Simulation summary

At the r2SCAN level, Ge6 V2 W1 in C222, #21 shows a bare plasma frequency ωpl of 1.81 eV, an RMS Fermi velocity of 2.84 ×10⁵ m/s, an interconnect figure of merit ρλ of 48.7 ×10⁻¹⁶ Ω m², a minimum plasma frequency of 1.70 eV, a maximum plasma energy ħω_p of 1.91 eV and an electrical resistivity times electron mean free path (ρ·λ) for transport along the best axis of 40.8 ×10⁻¹⁶ Ω m².